| Formula | Symmetry | Theory | Result |
|---|---|---|---|
| Al4TeS3 | Cm | HSE06+D3(BJ) | unit cell volume (16 atoms) 372.8 Å³ |
| TiSn2GeO8 | Cmm2 | r²SCAN | unit cell volume 264.1 Å³; number of formula units Z 2; volume per atom 11.00 Å³ |
| rock salt lead(II) telluride | - | PBEsol | unit cell volume (Z = 4) 266.4 Å³; volume per atom 33.31 Å³ |
| orthorhombic NbTaAl2 intermetallic | Cmmm, no. 65 | BEEF-vdW | unit cell volume 134.7 Å³; number of formula units Z 2 |
| Ba2CaTaO6 | C2/m | r²SCAN | unit cell volume 308.7 Å³; number of atoms in the cell 20 |
| monoclinic Cd4GeSe6 | Cc, no. 9 | r²SCAN+rVV10 | unit cell volume 1164 Å³; number of atoms in the cell 44 |
| monoclinic Fe3Ni intermetallic | C2/m, no. 12 | PBEsol | unit cell volume (Z = 2) 86.79 Å³; volume per atom 10.85 Å³ |
| hexagonal La3TiBi5 intermetallic | P6_3/mcm, no. 193 | r²SCAN+rVV10 | unit cell volume (Z = 2) 531.5 Å³ |
| tetragonal SrRuRhP2 (strontium ruthenium rhodium phosphide) | I-4m2, no. 119 | r²SCAN | unit cell volume 185.6 Å³; number of formula units Z 2 |
| monoclinic ZrSnSe4 (zirconium tin selenide) | C2/m, no. 12 | LDA | unit cell volume 293.8 Å³; number of formula units Z 2 |
| orthorhombic bromine(III) fluoride | Cmc2_1, no. 36 | PBE+D3(BJ) | unit cell volume 271.5 Å³; number of atoms in the cell 16; volume per atom 16.97 Å³ |
| tetragonal Ca2GaSnN (calcium gallium tin nitride) | P4/mmm, no. 123 | HSE06 | unit cell volume 103.4 Å³; number of formula units Z 1 |
| FeNiTe2 | P-3m1 | PBEsol | unit cell volume (Z = 1) 68.57 Å³ |
| tetragonal beryllium sulphide | P4_2/mnm, no. 136 | r²SCAN | unit cell volume (8 atoms) 121.1 Å³ |
| orthorhombic MoPd intermetallic | Pmma, no. 51 | OFR2 | unit cell volume (4 atoms) 59.06 Å³ |
| trigonal SrCd2Sb2 (strontium cadmium antimonide) | P-3m1, no. 164 | PET-OMat-S (machine-learned potential) | unit cell volume (5 atoms) 157.6 Å³; volume per atom 31.52 Å³ |